crystal, symmetry, functional, remark, result
orthorhombic Ta2CN, Pmma, PET-OMAD-S (machine-learned potential), -, cell volume V (Z = 4) 172.2 Å³
tetragonal Pb2HfTiO6, P4mm, GGA-PBEsol, -, unit cell volume 132.8 Å³; number of atoms in the cell 10
cubic K2NaCrCl6, Fm-3m, r2SCAN+U+rVV10, -, volume of the conventional unit cell (Z = 4) 991.2 Å³
monoclinic CaY2Te4, P2/m, GGA-PBEsol, -, unit cell volume (Z = 1) 232.9 Å³
low cristobalite (SiO2), -, GGA-PBEsol, -, unit-cell volume 179.2 Å³; number of formula units Z 4
Ru3Co, Imm2, WC, -, unit-cell volume (Z = 2) 101.8 Å³; volume per atom 12.73 Å³
CdZn2STe2, P3m1, r²SCAN, -, conventional cell volume 164.7 Å³; number of formula units Z 1; volume per atom 27.45 Å³
MnGa2O4, R-3, r2SCAN+U, -, "conventional cell volume (hexagonal axes, 126 atoms) 1735 Å³"
monoclinic Ag2TeS2, C2/m, r2SCAN+rVV10, -, unit-cell volume (Z = 2) 217.0 Å³; volume per atom 21.70 Å³
cubic Cd6PdO8, Fm-3m, HSE06, -, unit-cell volume (Z = 4) 805.8 Å³
monoclinic Au2HgSiS3Se, Cm, GGA-PBEsol, doubtful: it relaxed to a cell whose proportions differ from the given one's by over 8%, volume of the conventional unit cell 354.3 Å³; number of atoms in the cell 16; volume per atom 22.14 Å³
hexagonal HfC, P63mc, MS2, -, volume of the conventional unit cell (Z = 4) 113.3 Å³